DFT results

Within PBE, orthorhombic Na<sub>2</sub>MgBeN<sub>2</sub> (sodium magnesium beryllium nitride) [Cmc2<sub>1</sub>, orthorhombic] is found to have a unit cell volume of 345.1 Å³ and a number of atoms in the cell of 24. Within r2SCAN, orthorhombic ordered Sr<sub>0.4</sub>Ca<sub>0.6</sub> [Ibam, orthorhombic] is found to have a unit cell volume (20 atoms) of 978.2 Å³.